Calculated properties

Task: estimate the r²SCAN result for the 193Ir Mössbauer spectrum of monoclinic Ir1 P1 Zr2 [P2_1/m, no. 11].
Answer: Ir isomer shift δ (vs. Ir metal) 2.00 mm/s

Task: estimate the r²SCAN result for orthorhombic ordered Sr0.5Ca0.5Pt5 [Pmmm, no. 47].
Answer: absolute value of eQV_zz/h at the calcium nucleus 3.23 MHz and position of the highest-frequency peak in the calcium NQR spectrum 0.691 MHz

Task: estimate the GGA-PBEsol result for orthorhombic In5 P3 S3 [Pmm2, no. 25].
Answer: V/N 26.2 A^3/atom

Task: estimate the r²SCAN result for monoclinic Cu2 Ga2 Pd1 [C2/m, no. 12].
Answer: V/N 13.4 A^3/atom